When Ag3 Cl6 Fe1 [R3] is calculated with r²SCAN+rVV10, the volume of the unit cell (hexagonal axes) is 657.3 Å³ and the number of formula units Z is 3. When Pb2CdSSe2 [Imm2] is calculated with SevenNet-l3i5 (machine-learned potential), the cell volume is 321.4 Å³ and the number of atoms in the cell is 12. We ran hybrid DFT (HSE06) on Lu2 O5 Ti1 [Pnma] and found that its unit cell volume is 411.2 Å³ and its number of formula units Z is 4. When GaPOS3 [P1] is calculated with hybrid DFT (HSE06), the volume of the conventional unit cell (Z = 1) is 128.1 Å³.